DFT results

r2SCAN run on Cu2GeMoO6 [P-1] finished: conventional cell volume = 460.0 Å³, number of atoms in the cell = 40, volume per atom = 11.50 Å³
r2SCAN+rVV10 run on HfMoSe3Te [P3m1] finished: conventional cell volume (Z = 1) = 143.5 Å³, volume per atom = 23.91 Å³
PBEsol+D3(BJ) run on In2SeS [R3m] finished: conventional cell volume (hexagonal axes) = 320.1 Å³, number of atoms in the cell = 12
HSE06 run on Ti6PdSb2 [P-62m] finished: conventional cell volume = 159.6 Å³, number of atoms in the cell = 9
GFN1-xTB (tight binding) run on Ga3BAs4 [R3m] finished: conventional cell volume (hexagonal axes) = 509.6 Å³, number of atoms in the cell = 24
PBEsol run on Nb3N2 [R-3c] finished: conventional cell volume (hexagonal axes, Z = 6) = 365.4 Å³
r2SCAN+rVV10 run on fcc argon finished: conventional cell volume = 134.9 Å³, number of atoms in the cell = 4
PBEsol run on ScBi3O4Se2 [Amm2] finished: conventional cell volume = 348.2 Å³, number of atoms in the cell = 20, volume per atom = 17.41 Å³
SevenNet-l3i5 (machine-learned potential) run on Ag2Au2SnPbO4 [C2] finished: conventional cell volume = 355.2 Å³, number of atoms in the cell = 20
PET-MAD-S 1.6+D3(BJ) (machine-learned potential) run on GaAlAs2 [P-4m2] finished: conventional cell volume = 180.1 Å³, number of formula units Z = 2, volume per atom = 22.52 Å³
PBE0 run on InAsO3 [Pnma] finished: conventional cell volume = 249.4 Å³, number of atoms in the cell = 20
r2SCAN run on zinc-blende MnN [F-43m] finished: conventional cell volume = 75.76 Å³, number of atoms in the cell = 8
HSE06 run on CdSiN2 [I-42d] finished: conventional cell volume = 188.0 Å³, number of formula units Z = 4, volume per atom = 11.75 Å³
OFR2 run on CrB-type niobium monoboride finished: conventional cell volume (Z = 4) = 90.45 Å³
r2SCAN run on CaMoC2 [P63/mmc] finished: conventional cell volume = 104.3 Å³, number of atoms in the cell = 8
r2SCAN+U run on LiCuFeF6 [Pc] finished: conventional cell volume = 197.1 Å³, number of formula units Z = 2
optB86b-vdW run on Eu (europium) [Im-3m] finished: conventional cell volume (2 atoms) = 77.42 Å³
LDA run on Sn4S7Se [R3m] finished: conventional cell volume (hexagonal axes) = 822.9 Å³, number of formula units Z = 3
rev-vdW-DF2 run on InGe2BiSe5 [P3m1] finished: conventional cell volume (9 atoms) = 229.5 Å³
r2SCAN run on La2TiNbO3N3 [Pm] finished: conventional cell volume (Z = 2) = 258.2 Å³
r2SCAN+rVV10 run on InAuB2C2 [P-3m1] (remark: doubtful: it relaxed to a cell whose proportions differ from the given one's by over 8%) finished: conventional cell volume (6 atoms) = 68.60 Å³
PET-OMat-S (machine-learned potential) run on TiVO3 [R3c] finished: conventional cell volume (hexagonal axes, Z = 6) = 328.0 Å³
r2SCAN run on TiMoCN [R3m] finished: conventional cell volume (hexagonal axes, Z = 3) = 120.4 Å³, volume per atom = 10.04 Å³
rev-vdW-DF2 run on SnS (tin(II) sulfide) [Imm2] finished: conventional cell volume = 213.3 Å³, number of formula units Z = 4